{"formula": "trigonal CeCd2O2F4", "sg": "P-3m1", "xc": "r2SCAN+rVV10", "total spin moment [μB/formula unit]": 0.00}
{"formula": "Y2BeSi3", "sg": "P6/mmm", "xc": "r2SCAN", "total spin moment [μB/formula unit]": 0.00}